First-principles data

Crystal; Space group; Case; Method; Remark; Result
Mo4TaTi2; R-3m; -; r²SCAN, for the best-conducting or the mean polarisation; above a zero of ε1 at 1.36 eV that is too damped to count; lowest plasmon energy for the most conductive or the average polarisation 10.97 eV
Ir3MgSi7; R-3c; -; r²SCAN, for the best-conducting or the mean polarisation; above a zero of ε1 at 0.79 eV that is too damped to count; lowest plasmon energy for the most conductive or the average polarisation 21.59 eV
platinum cobaltate; R-3m; -; r²SCAN, for the best-conducting or the mean polarisation; -; lowest plasmon energy for the most conductive or the average polarisation 5.24 eV
AlPd2Sr2; Fdd2; -; r²SCAN, for the best-conducting or the mean polarisation; -; lowest plasmon energy for the most conductive or the average polarisation 7.34 eV
Sr2Mg2Rh; P4/nmm; -; r²SCAN, for the best-conducting or the mean polarisation; -; lowest plasmon energy for the most conductive or the average polarisation 7.27 eV
Bi2SrZn; I4/mmm; wavelength: 677, thickness: 10; r²SCAN, for the best-conducting or the mean polarisation; above a zero of ε1 at 1.56 eV that is too damped to count; lowest plasmon energy for the most conductive or the average polarisation 12.46 eV
CLu2Sn; P6_3/mmc; -; r²SCAN, for the best-conducting or the mean polarisation; above a zero of ε1 at 1.06 eV that is too damped to count; lowest plasmon energy for the most conductive or the average polarisation 15.43 eV
Ge3Sn2Y3; Cmcm; wavelength: 633, thickness: 10; r²SCAN+rVV10, for the best-conducting or the mean polarisation; -; lowest plasmon energy for the most conductive or the average polarisation 14.89 eV
fluorite-type purple plague; -; -; r²SCAN, for the best-conducting or the mean polarisation; -; lowest plasmon energy for the most conductive or the average polarisation 2.21 eV
H4Na4Rh; I4/m; -; r²SCAN+rVV10, for the best-conducting or the mean polarisation; -; lowest plasmon energy for the most conductive or the average polarisation 3.14 eV
lutetium tritelluride; Cmcm; -; r²SCAN+rVV10, for the best-conducting or the mean polarisation; -; lowest plasmon energy for the most conductive or the average polarisation 16.97 eV
Ga3Mg5; I4/mcm; -; r²SCAN, for the best-conducting or the mean polarisation; -; lowest plasmon energy for the most conductive or the average polarisation 12.84 eV
In2SSe; R-3m; -; r²SCAN, for the best-conducting or the mean polarisation; -; lowest plasmon energy for the most conductive or the average polarisation 1.94 eV
GaInMg5; P4/mmm; wavelength: 250, thickness: 10; PBEsol, for the best-conducting or the mean polarisation; above a zero of ε1 at 0.82 eV that is too damped to count; lowest plasmon energy for the most conductive or the average polarisation 11.36 eV
cubic Laves phase SrPd2; Fd-3m; wavelength: 633, thickness: 10; PBEsol, for the best-conducting or the mean polarisation; above a zero of ε1 at 0.49 eV that is too damped to count; lowest plasmon energy for the most conductive or the average polarisation 7.87 eV
NaCu4S4; P-3m1; wavelength: 633, thickness: 10; r²SCAN+rVV10, for the best-conducting or the mean polarisation; -; lowest plasmon energy for the most conductive or the average polarisation 1.52 eV
BIrK; P4/nmm; wavelength: 633, thickness: 10; PBEsol, for the best-conducting or the mean polarisation; above a zero of ε1 at 1.22 eV that is too damped to count; lowest plasmon energy for the most conductive or the average polarisation 8.00 eV
Al2Ga3Sc; P-3m1; -; r²SCAN, for the best-conducting or the mean polarisation; -; lowest plasmon energy for the most conductive or the average polarisation 15.10 eV
Nb2O5Sr2; P4/mmm; -; r²SCAN, for the best-conducting or the mean polarisation; above a zero of ε1 at 1.38 eV that is too damped to count; lowest plasmon energy for the most conductive or the average polarisation 2.37 eV
Mg2PtSr; Cmcm; -; r²SCAN, for the best-conducting or the mean polarisation; -; lowest plasmon energy for the most conductive or the average polarisation 7.48 eV
CsNb9S18; P-6m2; wavelength: 555, thickness: 200; PBEsol, for the best-conducting or the mean polarisation; -; lowest plasmon energy for the most conductive or the average polarisation 1.05 eV
BaPd2Si2; I4/mmm; -; r²SCAN, for the best-conducting or the mean polarisation; -; lowest plasmon energy for the most conductive or the average polarisation 11.91 eV
SiYZn; P-6m2; wavelength: 510, thickness: 10; r²SCAN+rVV10, for the best-conducting or the mean polarisation; -; "lowest plasmon energy for the most conductive or the average polarisation 15.01 eV; ħω at interband Im ε = 1 (best-conducting or mean polarization) 0.85 eV"
Ba2C2Ir; P-3m1; wavelength: 633, thickness: 10; PBE, for the best-conducting or the mean polarisation; -; lowest plasmon energy for the most conductive or the average polarisation 10.40 eV
Al4BMg; P6/mmm; -; r²SCAN, for the best-conducting or the mean polarisation; -; lowest plasmon energy for the most conductive or the average polarisation 15.66 eV
LiMg2Pt3Sb3; Imm2; -; r²SCAN, for the best-conducting or the mean polarisation; -; lowest plasmon energy for the most conductive or the average polarisation 2.46 eV
Al3GeNi; R-3m; -; r²SCAN, for the best-conducting or the mean polarisation; -; lowest plasmon energy for the most conductive or the average polarisation 16.45 eV
In2S2Ti; P-3m1; -; r²SCAN+rVV10, for the best-conducting or the mean polarisation; -; lowest plasmon energy for the most conductive or the average polarisation 8.11 eV
GaMgNi2; Fm-3m; -; r²SCAN, for the best-conducting or the mean polarisation; -; lowest plasmon energy for the most conductive or the average polarisation 15.36 eV
KTe3Zr2; P-6m2; -; r²SCAN+rVV10, for the best-conducting or the mean polarisation; -; lowest plasmon energy for the most conductive or the average polarisation 15.32 eV
YBrF; P4/nmm; -; r²SCAN+rVV10, for the best-conducting or the mean polarisation; -; lowest plasmon energy for the most conductive or the average polarisation 2.76 eV
CsMgPo3; Cmcm; -; r²SCAN+rVV10, for the best-conducting or the mean polarisation; -; lowest plasmon energy for the most conductive or the average polarisation 3.16 eV